DFT results

Calculations on Li3Al2 (space group R-3m) with DFT-r2SCAN yield a magnetic moment per formula unit of 0.00 μB.
With DFT-r2SCAN, we obtain for tetragonal Co2NiIn (space group I4/mmm, no. 139) (remark: another spin order may be lower) a magnetic moment per formula unit of 3.89 μB.
With DFT-r2SCAN, we obtain for tetragonal Ag3(SO4)4 (space group I-42d, no. 122) (remark: the magnetic order is undecided) a magnetic moment per formula unit of 0.00 μB.
With DFT-r2SCAN, we obtain for BiIrWO6 (space group P312) a magnetic moment per formula unit of 0.00 μB.
Calculations on tetragonal Lu3BC3 (space group P4/mmm, no. 123) with DFT-r2SCAN yield a magnetic moment per formula unit of 0.00 μB.
Calculations on orthorhombic Na3NpO4 (space group Fmmm, no. 69) with DFT-r2SCAN yield a magnetic moment per formula unit of 0.00 μB.
With DFT-r2SCAN, we obtain for monoclinic TlFe2S3 (space group P2_1/m, no. 11) a magnetic moment per formula unit of 0.00 μB.
With r2SCAN+rVV10, we obtain for tetragonal HgZnO2 (space group I-42d, no. 122) a magnetic moment per formula unit of 0.00 μB.